Task: estimate the DFT (LDA) result for hexagonal-diamond germanium.
Answer: unit cell volume 88.46 Å³ and number of atoms in the cell 4